DFT results

Within PBEsol, YLuO₂H₂ (P4̄m2) is found to have a conventional cell volume of 138.8 Å³ and a number of atoms in the cell of 12.
Within r²SCAN, CaPbO3 (C2/m) is found to have a conventional cell volume (Z = 4) of 305.7 Å³ and a volume per atom of 15.28 Å³.
BaNiF₄ (barium nickel fluoride) (Cmc2₁) was studied in PBEsol, where its conventional cell volume equals 342.2 Å³, its number of atoms in the cell equals 24 and its volume per atom equals 14.26 Å³.
Within r²SCAN+D3(BJ)+SOC, Ti₂Ge (P6₃/mmc) is found to have a conventional cell volume of 91.53 Å³ and a number of formula units Z of 2.
InGa₂P₃ (P3m1) was studied in PBEsol, where its conventional cell volume (Z = 1) equals 130.8 Å³.
Within HSE06, W4AlGeC2 (P-6m2) is found to have a conventional cell volume of 105.6 Å³, a number of formula units Z of 1 and a volume per atom of 13.20 Å³.
ScRhPtIn (I4̄m2) was studied in r²SCAN, where its conventional cell volume equals 134.5 Å³, its number of atoms in the cell equals 8 and its volume per atom equals 16.82 Å³.
Within HSE06, NaSe (sodium diselenide) (P6₃/mmc) is found to have a conventional cell volume of 205.3 Å³, a number of atoms in the cell of 8 and a volume per atom of 25.66 Å³.